α-quartz silicon dioxide in P3$_{2}$21, trigonal, Sn-Mg pair (Sn$_{\mathrm{Si}}$–Mg$_{\mathrm{Si}}$); HSE06 (remark: the host may rearrange around Mg_Si–Sn_Si(+2)); metastable (+1/+2) charge transition level above the VBM: 0.38 eV; metastable (+1/+2) charge transition level below the CBM: 7.40 eV
ferroelectric orthorhombic hafnia, O self-interstitial; r2SCAN (remark: the host may rearrange around O_i(+2)); metastable (+1/+2) charge transition level above the VBM: 0.03 eV
IGZO in P2/m, monoclinic, H-vacancy pair (H$_{\mathrm{i}}$–V$_{\mathrm{Ga}}$), an ordered alloy; r2SCAN; metastable (-2/-1) charge transition level above the VBM: 0.71 eV
α-quartz germania, O vacancy; r2SCAN; metastable (+1/+2) charge transition level above the VBM: 2.24 eV; metastable (0/+1) charge transition level above the VBM: 1.00 eV
C-type yttria, O-O pair (O$_{\mathrm{i}}$–O$_{\mathrm{i}}$); r2SCAN (remark: O_i–O_i(-4) is lower with its parts further apart); metastable (-4/-3) charge transition level above the VBM: 1.84 eV
4H-silicon carbide, C-Si pair (C$_{\mathrm{i}}$–Si$_{\mathrm{C}}$); r2SCAN (remark: Si_C–C_i(+4) has rearranged away from the named sites; Si_C–C_i(+4) may not be converged); metastable (+3/+4) charge transition level above the VBM: 1.00 eV
beta-Ga2O3 in C2/m, N on O's site next to interstitial Ga; HSE06 (remark: N_O–Ga_i(+4) may not be converged); metastable (+3/+4) charge transition level above the VBM: 0.93 eV; metastable (+3/+4) charge transition level below the CBM: 3.25 eV
h-BN in P63/mmc, C on N's site next to a vacancy of B; HSE06 (remark: C_N–v_B(0) can rearrange into a lower defect; C_N–v_B can rearrange into a lower defect); metastable (-1/0) charge transition level above the VBM: 2.50 eV; metastable (-1/0) charge transition level below the CBM: 3.05 eV
monoclinic zirconium dioxide in P2$_{1}$/c, monoclinic, Ta-N pair (Ta$_{\mathrm{Zr}}$–N$_{\mathrm{O}}$); r2SCAN (remark: N_O–Ta_Zr(+6) may not be converged); metastable (+6/+7) charge transition level above the VBM: -0.87 eV
β-silicon nitride in P6$_{3}$/m, hexagonal, vacancy-P pair (V$_{\mathrm{N}}$–P$_{\mathrm{Si}}$); r2SCAN (remark: P_Si–v_N can rearrange into a lower defect); metastable (+1/+2) charge transition level above the VBM: 1.25 eV; metastable (0/+1) charge transition level above the VBM: 1.01 eV; metastable (-1/0) charge transition level above the VBM: 3.56 eV; metastable (-2/-1) charge transition level above the VBM: 3.57 eV; metastable (-3/-2) charge transition level above the VBM: 3.33 eV
theta-aluminum oxide, O vacancy; HSE06; metastable (+1/+2) charge transition level above the VBM: 3.62 eV; metastable (+1/+2) charge transition level below the CBM: 2.94 eV; metastable (0/+1) charge transition level above the VBM: 2.98 eV; metastable (0/+1) charge transition level below the CBM: 3.58 eV
ZnTe in F-43m, vacancy of Te next to interstitial H; HSE06 (remark: v_Te–H_i can rearrange into a lower defect); metastable (0/+1) charge transition level above the VBM: 1.98 eV; metastable (0/+1) charge transition level below the CBM: 0.25 eV
aluminum nitride, Ge-Ge pair (Ge$_{\mathrm{Al}}$–Ge$_{\mathrm{Al}}$); r2SCAN (remark: the host may rearrange around Ge_Al–Ge_Al(-2)); metastable (-2/-1) charge transition level above the VBM: 4.24 eV